In<sub>2</sub>CsTe<sub>4</sub> [P-1, #2] | r2SCAN+rVV10 | unit cell volume 572.3 Å³ | number of formula units Z 2 | volume per atom 40.88 Å³
Ti<sub>8</sub>CdPb<sub>7</sub>O<sub>24</sub> [P4mm, #99] | B3LYP | unit cell volume (40 atoms) 566.4 Å³
CoZn3 [R3] | r2SCAN | unit cell volume (hexagonal axes) 776.4 Å³ | number of formula units Z 15
ordered AgGaS<sub>0.5</sub>Se<sub>1.5</sub> [C2, #5] | HISS | unit cell volume 381.8 Å³ | number of atoms in the cell 16 | volume per atom 23.86 Å³
ordered Cs<sub>0.75</sub>Na<sub>0.25</sub>Au [I-43m, #217] | r2SCAN | unit cell volume 590.2 Å³ | number of atoms in the cell 16
Ti<sub>3</sub>Si [I4/mmm, #139] | WC | unit cell volume (8 atoms) 122.2 Å³
Pd5Cu4Ge2Sb [P3m1] | PET-OMat-S (machine-learned potential) | unit cell volume 180.0 Å³ | number of atoms in the cell 12
GaIr<sub>2</sub>W [P4/mmm, #123] | PET-OMat-S (machine-learned potential) | unit cell volume (4 atoms) 58.96 Å³
GaF<sub>3</sub> [R-3c, #167] | PBE | unit cell volume (hexagonal axes, Z = 6) 300.5 Å³
RaMnSbF [P4/nmm] | PBEsol (remark: not the ground state) | unit cell volume 195.8 Å³ | number of atoms in the cell 8
Zn<sub>2</sub>NaCsAs<sub>2</sub> [P4mm, #99] | HSE06 | unit cell volume 160.2 Å³ | number of formula units Z 1
VNbSe<sub>4</sub> [Pm, #6] | vdW-DF | unit cell volume 147.8 Å³ | number of atoms in the cell 6 | volume per atom 24.64 Å³
cubic perovskite CoSrO<sub>3</sub> [Pm-3m, #221] | vdW-DF-C09 | unit cell volume (Z = 1) 54.13 Å³
Cs2NaLuCl6 double perovskite [Fm-3m] | PBE0 | unit cell volume (40 atoms) 1249 Å³ | volume per atom 31.22 Å³
BiSbS<sub>3</sub> [P2<sub>1</sub>/m, #11] | PET-OMAD-S (machine-learned potential) | unit cell volume 245.6 Å³ | number of formula units Z 2
NbBr<sub>5</sub> [P-1, #2] | revTPSS (remark: it relaxed far from the starting structure) | unit cell volume (Z = 2) 614.4 Å³
Bi [I-43d, #220] | r2SCAN+rVV10 | unit cell volume 541.8 Å³ | number of atoms in the cell 16 | volume per atom 33.86 Å³
GaBP<sub>2</sub> [P-4m2, #115] | optB88-vdW | unit cell volume (Z = 1) 65.31 Å³ | volume per atom 16.33 Å³
Ta2Cu [P21/m] | PBEsol | unit cell volume 93.78 Å³ | number of formula units Z 2 | volume per atom 15.63 Å³
CaSrSeS<sub>3</sub> [Aem2, #39] | HSE06 | unit cell volume 561.0 Å³ | number of formula units Z 4
Cs6SnO [R3m] | r2SCAN+rVV10 | unit cell volume (hexagonal axes) 1294 Å³ | number of atoms in the cell 24
Rh2TiIn [I4/mmm] | r2SCAN | unit cell volume (8 atoms) 123.8 Å³
LuBaTe<sub>2</sub>F [P4/mmm, #123] | PBEsol | unit cell volume 148.2 Å³ | number of formula units Z 1 | volume per atom 29.64 Å³
NaCl-type LiH | PET-OMat-S (machine-learned potential) | unit cell volume 63.83 Å³ | number of atoms in the cell 8
MoW [Cmmm, #65] | MACE-MPA-0 (machine-learned potential) | unit cell volume 190.1 Å³ | number of formula units Z 6
Ti<sub>2</sub>SiC [P6<sub>3</sub>/mmc, #194] | HSE06 | unit cell volume 101.2 Å³ | number of atoms in the cell 8
GeZrCSn [P3m1, #156] | LDA | unit cell volume 157.2 Å³ | number of atoms in the cell 8
EuSe<sub>2</sub> [I4/mcm, #140] | r2SCAN+D4 | unit cell volume (Z = 4) 309.0 Å³ | volume per atom 25.75 Å³
NpLuO<sub>3</sub> [Pnma, #62] | r2SCAN+U | unit cell volume 286.0 Å³ | number of atoms in the cell 20
Ta<sub>3</sub>TiN<sub>6</sub> [C2, #5] | r2SCAN | unit cell volume (Z = 2) 235.8 Å³
GePb<sub>5</sub>C<sub>2</sub> [R3m, #160] | PBE | unit cell volume (hexagonal axes, Z = 3) 629.4 Å³ | volume per atom 26.22 Å³
C [I4/mmm] | vdW-DF3-opt2 | unit cell volume 28.15 Å³ | number of atoms in the cell 4 | volume per atom 7.038 Å³